compound  functional  remark  result
InGaSb$_2$(100) [zincblende (110)]/MgSb$_2$O$_6$(100) stack  r²SCAN+rVV10 with HSE06 band edges  -  valence offset (film less substrate) 3.47 eV; conduction offset (film less substrate) 0.31 eV
trigonal GeO$_2$(10-10)/PdF$_4$(100) stack  r²SCAN+rVV10 with HSE06 band edges  -  valence offset (film less substrate) 0.140 eV; conduction offset (film less substrate) 2.62 eV
ZnTe(100)/InGaAs$_2$(001) [zincblende (100)] stack, coincidence cell 4  r²SCAN+rVV10 with HSE06 band edges  not checked against measurements  valence offset (film less substrate) 0.02 eV; conduction offset (film less substrate) 1.50 eV
AgGaSe$_2$(103)/CuGaTe$_2$(103) stack  r²SCAN+rVV10 with dielectric-dependent hybrid r²SCAN band edges  not checked against measurements  valence offset (film less substrate) -0.95 eV; conduction offset (film less substrate) -0.48 eV
K$_2$Se$_3$(110)/CaUO$_4$(01-12) stack  r²SCAN+rVV10 with HSE06 band edges  -  valence offset (film less substrate) 2.38 eV; conduction offset (film less substrate) 0.276 eV
Fd-3m MgAl2O4(110) on P-4m2 AlInP2(112) [zincblende (110)]  r²SCAN+rVV10 with HSE06 band edges  -  valence offset (film less substrate) -3.30 eV; conduction offset (film less substrate) 1.78 eV
PbTi$_3$O$_7$(100)/LaTaO$_4$(001) stack  r²SCAN+rVV10 with HSE06 band edges  -  valence offset (film less substrate) 1.01 eV; conduction offset (film less substrate) -0.707 eV
BiF$_3$(010)/Ca$_4$As$_2$O(001) stack  r²SCAN+rVV10 with HSE06 band edges  -  valence offset (film less substrate) -4.64 eV
OsP$_2$(010)/Li$_2$Te(111) stack  r²SCAN+rVV10 with HSE06 band edges  -  valence offset (film less substrate) -0.0150 eV; conduction offset (film less substrate) -1.56 eV
GeF$_2$(101)/MnTiO$_3$(0001) stack  r²SCAN+rVV10 with HSE06 band edges  -  valence offset (film less substrate) -0.74 eV; conduction offset (film less substrate) 1.04 eV
MgGeP$_2$(001)/KMgF$_3$(100) stack  r²SCAN+rVV10 with HSE06 band edges  -  valence offset (film less substrate) 5.40 eV; conduction offset (film less substrate) -2.31 eV
CuGaTe$_2$(110)/RbHoS$_2$(10-14) stack  r²SCAN+rVV10 with HSE06 band edges  4f levels left out  valence offset (film less substrate) 1.40 eV; conduction offset (film less substrate) -0.55 eV
CaSb$_2$O$_6$(10-12)/Ta$_3$N$_5$(110) stack  r²SCAN+rVV10 with HSE06 band edges  -  valence offset (film less substrate) -2.30 eV; conduction offset (film less substrate) 0.267 eV
SrGd$_2$O$_4$(100)/WSe$_2$(0001) stack  r²SCAN+rVV10 with HSE06 band edges  4f levels left out  valence offset (film less substrate) -0.0582 eV; conduction offset (film less substrate) 3.61 eV
tetragonal BaTiO$_3$(110)/Sb$_2$S$_3$(100) stack  r²SCAN+rVV10 with HSE06 band edges  -  valence offset (film less substrate) -1.39 eV; conduction offset (film less substrate) 0.11 eV
BaGeF$_6$(10-10)/In$_2$O$_3$(100) stack  r²SCAN+rVV10 with HSE06 band edges  -  valence offset (film less substrate) -3.30 eV; conduction offset (film less substrate) 2.65 eV
BaZrO$_3$(100)/TeO$_3$(10-11) stack  r²SCAN+rVV10 with HSE06 band edges  -  valence offset (film less substrate) 1.38 eV; conduction offset (film less substrate) 2.92 eV
Fm-3m NaH(100) on P63/mmc MoSe2(0001)  r²SCAN+rVV10 with HSE06 band edges  -  valence offset (film less substrate) 0.0193 eV; conduction offset (film less substrate) 3.51 eV
BaGeF$_6$(11-20)/KLaTe$_2$(0001) stack  r²SCAN+rVV10 with HSE06 band edges  -  valence offset (film less substrate) -7.97 eV; conduction offset (film less substrate) -1.37 eV
P42/m La2Pd2O5(110) on C2/c SrGa4O7(100)  r²SCAN+rVV10 with HSE06 band edges  -  valence offset (film less substrate) 1.33 eV; conduction offset (film less substrate) -0.18 eV
SiO$_2$(001) [I-42d]/NaLuS$_2$(10-14) stack  r²SCAN+rVV10 with HSE06 band edges  -  valence offset (film less substrate) -3.52 eV; conduction offset (film less substrate) 1.06 eV
P4/nmm Bi2OS2(001) on F-43m BeTe(100)  r²SCAN+rVV10 with HSE06 band edges  -  valence offset (film less substrate) -1.31 eV; conduction offset (film less substrate) -2.76 eV
BaS(100)/TaON(100) stack, coincidence cell 2  r²SCAN+rVV10 with HSE06 band edges  -  valence offset (film less substrate) 1.19 eV; conduction offset (film less substrate) 1.18 eV
CaTe(100)/LiO(10-12) stack  r²SCAN+rVV10 with HSE06 band edges  -  valence offset (film less substrate) 0.21 eV; conduction offset (film less substrate) -2.13 eV
CdGeAs$_2$(100)/AlInAs$_2$(001) [zincblende (100)] stack, coincidence cell 4  r²SCAN+rVV10 with HSE06 band edges  not checked against measurements  valence offset (film less substrate) 0.26 eV; conduction offset (film less substrate) -0.69 eV
P-3m1 CaZn2P2(10-11) on P-4m2 Si3Ge(110) [diamond structure (100)]  r²SCAN+rVV10 with HSE06 band edges  -  valence offset (film less substrate) -0.21 eV; conduction offset (film less substrate) 0.46 eV
cubic CdSe(111)A/GeSb$_2$Te$_4$(0001) stack  r²SCAN+rVV10 with HSE06 band edges  -  valence offset (film less substrate) -0.448 eV; conduction offset (film less substrate) 0.715 eV
ZnGeP$_2$(100)/Ga$_2$AsP(001) [zincblende (100)] stack, coincidence cell 4  r²SCAN+rVV10 with dielectric-dependent hybrid r²SCAN band edges  not checked against measurements  valence offset (film less substrate) -0.13 eV; conduction offset (film less substrate) -0.10 eV
La$_2$O$_2$Se(0001)/MgTe$_2$O$_5$(010) stack  r²SCAN+rVV10 with HSE06 band edges  -  valence offset (film less substrate) 1.16 eV; conduction offset (film less substrate) 1.15 eV
P-4m2 InGaP2(001) [zincblende (100)] on Pnma SrSnO3(010), fit 3  r²SCAN+rVV10 with HSE06 band edges  -  valence offset (film less substrate) 1.41 eV; conduction offset (film less substrate) -0.384 eV
KInTe$_2$(110)/Tl$_2$O(0001) stack  r²SCAN+rVV10 with HSE06 band edges  -  valence offset (film less substrate) 0.807 eV; conduction offset (film less substrate) 1.45 eV
Pna21 ZnSiN2(010) on I-43d Sc4C3(100)  r²SCAN+rVV10 with HSE06 band edges  -  valence offset (film less substrate) -2.96 eV; conduction offset (film less substrate) 0.95 eV